We ran r2SCAN on monoclinic SbSO4Cl (space group P21/m) and found that its density is 3.47 g/cc and its atomization energy per atom is 3.89 eV atom⁻¹.
When Eu3Au2Zn2As4 (space group P-3m1) is calculated with r2SCAN, the density is 8.41 g/cc, the energy relative to competing phases is 17 meV/atom, the atomization energy per atom is 3.46 eV atom⁻¹ and the density of states at the Fermi energy is 0.13 per eV per atom.
We ran r²SCAN+rVV10 on tetragonal YbCsP (space group P4/nmm) and found that its density is 5.61 g/cc, its energy relative to competing phases is 30 meV/atom and its atomization energy per atom is 3.18 eV atom⁻¹.
We ran r²SCAN+U+rVV10 on trigonal W2Mn3Br12 (space group P3) and found that its density is 5.20 g/cc and its energy relative to competing phases is 55 meV/atom.
We ran PBE on K3SbO4 (space group I-42m) and found that its density is 2.76 g/cc and its atomization energy per atom is 3.78 eV atom⁻¹.
When BiZnF6 (space group R-3) is calculated with r²SCAN+rVV10, the density is 5.78 g/cc, the energy relative to competing phases is 66 meV/atom, the atomization energy per atom is 3.54 eV atom⁻¹ and the density of states at the Fermi energy is 0.34 per eV per atom.
We ran r²SCAN+rVV10 on tetragonal BiPd5CsS2 (space group P4/mmm) and found that its density is 8.55 g/cc, its energy relative to competing phases is 42 meV/atom, its atomization energy per atom is 4.05 eV atom⁻¹ and its density of states at the Fermi energy is 0.38 per eV per atom.
We ran r2SCAN on monoclinic Hg5K6O8 (space group C2/m) and found that its density is 5.58 g/cc, its energy relative to competing phases is 28 meV/atom and its atomization energy per atom is 2.59 eV atom⁻¹.
We ran r²SCAN+rVV10 on rhombohedral BaPtB2O6 (space group R-3) and found that its density is 6.03 g/cc and its atomization energy per atom is 6.03 eV atom⁻¹.
When orthorhombic Ir2MoV3B4 (space group Pmm2) is calculated with r2SCAN, the density is 10.88 g/cc, the energy relative to competing phases is 73 meV/atom, the atomization energy per atom is 6.52 eV atom⁻¹ and the density of states at the Fermi energy is 0.53 per eV per atom.
We ran PBEsol on orthorhombic MoK2O4 (space group Fddd) and found that its density is 2.94 g/cc. Measurements on MoK2O4 (monoclinic, C2/m) find a density of 3.105 g/cm³ (X-ray powder diffraction).
We ran r²SCAN+rVV10 on orthorhombic PbTeS3 (space group Pnma) and found that its density is 5.82 g/cc, its energy relative to competing phases is 12 meV/atom and its atomization energy per atom is 3.22 eV atom⁻¹.
When tetragonal Ga4InCoZr (space group P4/mmm) is calculated with r2SCAN, the density is 7.66 g/cc, the energy relative to competing phases is 34 meV/atom, the atomization energy per atom is 3.79 eV atom⁻¹ and the density of states at the Fermi energy is 0.34 per eV per atom.
We ran r²SCAN+rVV10 on tetragonal SrBaI4 (space group I41/amd) and found that its density is 4.56 g/cc, its energy relative to competing phases is 49 meV/atom and its atomization energy per atom is 3.64 eV atom⁻¹.
We ran r2SCAN on ZrWC2 (space group Pnma) and found that its density is 10.54 g/cc, its energy relative to competing phases is 86 meV/atom, its atomization energy per atom is 7.73 eV atom⁻¹ and its density of states at the Fermi energy is 0.21 per eV per atom.
When tetragonal Os4Ti2GeAs (space group P4/mmm) is calculated with r2SCAN, the density is 14.55 g/cc, the atomization energy per atom is 6.32 eV atom⁻¹ and the density of states at the Fermi energy is 0.60 per eV per atom.
We ran r2SCAN on tetragonal Be2Au2CuIr (space group P4/mmm) and found that its density is 14.49 g/cc, its atomization energy per atom is 4.55 eV atom⁻¹ and its density of states at the Fermi energy is 0.22 per eV per atom.
When KTi2TaS6 (space group P-31m) is calculated with r²SCAN+rVV10, the density is 3.56 g/cc, the energy relative to competing phases is 21 meV/atom, the atomization energy per atom is 5.27 eV atom⁻¹ and the density of states at the Fermi energy is 0.43 per eV per atom.
We ran r2SCAN on tetragonal NiSm2Sb4 (space group P-4m2) and found that its density is 7.78 g/cc, its energy relative to competing phases is 18 meV/atom and its density of states at the Fermi energy is 0.45 per eV per atom.
When Cs2ZrF6 (space group P-3m1) is calculated with r²SCAN+rVV10, the density is 4.60 g/cc, the energy relative to competing phases is -58 meV/atom and the atomization energy per atom is 5.17 eV atom⁻¹.
We ran r2SCAN on cubic Al2BeO4 (space group Fd-3m) and found that its density is 3.71 g/cc and its energy relative to competing phases is 50 meV/atom. Experiment gives Al2BeO4 (chrysoberyl, Pnma) a density of 3.7 g/cm³ (mineral specific gravity).
When AlN is calculated with r2SCAN, the density is 3.27 g/cc, the energy relative to competing phases is -1623 meV/atom and the atomization energy per atom is 5.82 eV atom⁻¹. When it is measured, the density is 3.3 g/cm³ (wurtzite, 298 K) and the cohesive energy is 5.76 eV per atom (heats of formation).
When hexagonal KCsGeF6 (space group P63mc) is calculated with r2SCAN, the density is 3.89 g/cc, the energy relative to competing phases is 14 meV/atom and the atomization energy per atom is 4.18 eV atom⁻¹.
We ran r2SCAN on tetragonal Al3GaBa2Si4 (space group P-4m2) and found that its density is 3.89 g/cc, its energy relative to competing phases is 48 meV/atom, its atomization energy per atom is 3.96 eV atom⁻¹ and its density of states at the Fermi energy is 0.23 per eV per atom.